First-principles data

Sb4S3 (R-3m), (0001) surface, ending in S over Sb / r2SCAN+rVV10 / cleavage energy E_cl: 18.7 meV Å⁻² / scalar surface stress ½ Tr f (positive if tensile): 0.1 N/m